Computed values

According to r2SCAN, Ca₄Mg₃Au (P4/mmm, no. 123) has a mean Bader charge (Ca) of 1.24 e, a mean Bader charge (Mg) of -1.05 e and a mean Bader charge (Au) of -1.80 e.

According to r²SCAN+rVV10, RbPTeSe₃ (C2/m, no. 12) has a mean Bader charge (Rb) of 0.82 e, a mean Bader charge (P) of 0.41 e, a mean Bader charge (Te) of 0.11 e and a mean Bader charge (Se) of -0.45 e.

According to r²SCAN+rVV10, Cs₅NaAs₂ (P6₃/mmc, no. 194) has a mean Bader charge (Cs) of 0.63 e, a mean Bader charge (Na) of 0.71 e and a mean Bader charge (As) of -1.94 e.

At the r²SCAN+rVV10 level, C17H14O3 (Cmc21) shows a mean Bader charge (C) of 0.16 e, a mean Bader charge (H) of 0.07 e and a mean Bader charge (O) of -1.20 e.

According to r²SCAN+rVV10, NaLiCaBr4 (Imma) has a mean Bader charge (Na) of 0.87 e, a mean Bader charge (Li) of 0.91 e, a mean Bader charge (Ca) of 1.56 e and a mean Bader charge (Br) of -0.83 e.

At the r2SCAN level, CaPdN (P4₂/mmc, no. 131) shows a mean Bader charge (Ca) of 1.47 e, a mean Bader charge (Pd) of -0.10 e and a mean Bader charge (N) of -1.37 e.

According to r2SCAN, La₃PdC (C2/m, no. 12) has a mean Bader charge (La) of 1.18 e, a mean Bader charge (Pd) of -1.56 e and a mean Bader charge (C) of -1.99 e.

According to r2SCAN, LaYNiRh (Amm2, no. 38) has a mean Bader charge (La) of 1.21 e, a mean Bader charge (Y) of 1.56 e, a mean Bader charge (Ni) of -1.14 e and a mean Bader charge (Rh) of -1.63 e.

According to r2SCAN, CeNiGe₂ (Cmcm, no. 63) has a mean Bader charge (Ce) of 1.50 e, a mean Bader charge (Ni) of -0.48 e and a mean Bader charge (Ge) of -0.51 e.

At the r2SCAN level, Y₃Au₄Al₂ (Amm2, no. 38) shows a mean Bader charge (Y) of 1.78 e, a mean Bader charge (Au) of -1.94 e and a mean Bader charge (Al) of 1.22 e.

At the r2SCAN level, CaY₂Zn₄Si₄ (Immm, no. 71) shows a mean Bader charge (Ca) of 1.37 e, a mean Bader charge (Y) of 1.66 e, a mean Bader charge (Zn) of -0.26 e and a mean Bader charge (Si) of -0.91 e.

According to r2SCAN, Sc₆C₂Sb₃ (I4/mmm, no. 139) has a mean Bader charge (Sc) of 1.61 e, a mean Bader charge (C) of -2.11 e and a mean Bader charge (Sb) of -1.81 e.

At the r²SCAN+rVV10 level, Au(SeO3)Br (P-1) shows a mean Bader charge (Au) of 1.09 e, a mean Bader charge (Se) of 2.08 e, a mean Bader charge (Br) of -0.27 e and a mean Bader charge (O) of -0.97 e.

According to r2SCAN, RbPrHP₃O₁₀ (P1̄, no. 2) has a mean Bader charge (Rb) of 0.91 e, a mean Bader charge (Pr) of 2.39 e, a mean Bader charge (H) of 0.68 e, a mean Bader charge (P) of 3.87 e and a mean Bader charge (O) of -1.56 e.

According to r2SCAN, YTa₂Fe₃ (P4/mmm, no. 123) has a mean Bader charge (Y) of 1.32 e, a mean Bader charge (Ta) of 0.84 e and a mean Bader charge (Fe) of -1.00 e.

According to r2SCAN, CaMnNiGe₂ (I4̄m2, no. 119) has a mean Bader charge (Ca) of 1.39 e, a mean Bader charge (Mn) of 0.53 e, a mean Bader charge (Ni) of -0.32 e and a mean Bader charge (Ge) of -0.80 e.

At the r2SCAN level, Sr₂PtGe₂ (C2/m, no. 12) shows a mean Bader charge (Sr) of 1.38 e, a mean Bader charge (Pt) of -1.30 e and a mean Bader charge (Ge) of -0.73 e.

At the r2SCAN level, NbV₂C (Cmcm, no. 63) shows a mean Bader charge (Nb) of 0.59 e, a mean Bader charge (V) of 0.62 e and a mean Bader charge (C) of -1.82 e.

At the r2SCAN level, Ca₆N₃Se (P2₁/m, no. 11) shows a mean Bader charge (Ca) of 1.36 e, a mean Bader charge (N) of -2.06 e and a mean Bader charge (Se) of -1.55 e.

According to r²SCAN+rVV10, orthorhombic L-cysteine (C₃H₇NO₂S) has a mean Bader charge (C) of 0.66 e, a mean Bader charge (H) of 0.26 e, a mean Bader charge (O) of -1.29 e, a mean Bader charge (N) of -1.18 e and a mean Bader charge (S) of -0.05 e.

At the r2SCAN level, U₂Ta₃Ge₄ (Pnma, no. 62) shows a mean Bader charge (U) of 1.25 e, a mean Bader charge (Ta) of 0.80 e and a mean Bader charge (Ge) of -1.22 e.

According to r²SCAN+rVV10, C₁₀H₁₂IN₅O₃ (P2₁, no. 4) has a mean Bader charge (C) of 0.62 e, a mean Bader charge (H) of 0.22 e, a mean Bader charge (O) of -1.17 e, a mean Bader charge (N) of -1.11 e and a mean Bader charge (I) of 0.26 e.

At the r²SCAN+rVV10 level, RbCeAuS3 (Cmcm) shows a mean Bader charge (Rb) of 0.83 e, a mean Bader charge (Ce) of 1.93 e, a mean Bader charge (Au) of 0.00 e and a mean Bader charge (S) of -0.92 e.

At the r2SCAN level, LaMg₅Ru₂ (P4₂/ncm, no. 138) shows a mean Bader charge (La) of 0.84 e, a mean Bader charge (Mg) of 1.33 e and a mean Bader charge (Ru) of -3.74 e.